{"compound": "monoclinic CuAl11", "space_group": "No. 12", "method": "GGA-PBEsol", "unit cell volume [Å³]": 379.1, "number of formula units Z": 2, "volume per atom [Å³]": 15.79}
{"compound": "β-MnNi", "method": "GGA-PBE", "unit cell volume (2 atoms) [Å³]": 24.91, "volume per atom [Å³]": 12.46}
{"compound": "orthorhombic Ta5Nb6Pd", "space_group": "No. 71", "method": "r²SCAN", "unit cell volume (Z = 2) [Å³]": 425.7}
{"compound": "monoclinic CsKTe5", "space_group": "No. 8", "method": "r2SCAN+rVV10", "unit cell volume [Å³]": 552.4, "number of formula units Z": 2}
{"compound": "orthorhombic Cr2ReB", "space_group": "No. 63", "method": "r²SCAN", "unit cell volume (Z = 4) [Å³]": 169.1}
{"compound": "HfTiO4", "space_group": "C2/c", "method": "r²SCAN", "unit cell volume [Å³]": 251.8, "number of atoms in the cell": 24}
{"compound": "wurtzite GaP", "space_group": "P63mc", "method": "r²SCAN", "unit cell volume [Å³]": 80.92, "number of atoms in the cell": 4, "volume per atom [Å³]": 20.23}
{"compound": "orthorhombic WMoO4", "space_group": "No. 65", "method": "GGA-PBE", "unit cell volume [Å³]": 134.2, "number of formula units Z": 2, "volume per atom [Å³]": 11.18}
{"compound": "TiNbSbO6", "space_group": "P-1", "method": "r²SCAN", "unit cell volume [Å³]": 221.9, "number of formula units Z": 2}
{"compound": "monoclinic Ag2CuSn", "space_group": "No. 6", "method": "MACE-MPA-0 (machine-learned potential)", "unit cell volume (Z = 2) [Å³]": 142.5}
{"compound": "tetragonal magnesium indium telluride (MgIn2Te4)", "space_group": "No. 121", "method": "r2SCAN+rVV10", "unit cell volume (Z = 2) [Å³]": 492.8}
{"compound": "orthorhombic Sc2AlN3", "space_group": "No. 71", "method": "PET-OMat-S+D3(BJ) (machine-learned potential)", "unit cell volume (12 atoms) [Å³]": 123.9}
{"compound": "tetragonal W2FePt9", "space_group": "No. 123", "method": "PET-OMat-S (machine-learned potential)", "unit cell volume (Z = 1) [Å³]": 184.7, "volume per atom [Å³]": 15.39}
{"compound": "orthorhombic Hf3ZrO8", "space_group": "No. 25", "method": "DFT-LDA", "unit cell volume [Å³]": 127.2, "number of formula units Z": 1}
{"compound": "tetragonal Lu2CoGa8", "space_group": "No. 123", "method": "r²SCAN", "unit cell volume (Z = 1) [Å³]": 186.3}
{"compound": "rhombohedral Lu2IrNi3", "space_group": "No. 166", "method": "r2SCAN+rVV10", "unit cell volume (hexagonal axes) [Å³]": 268.1, "number of formula units Z": 3}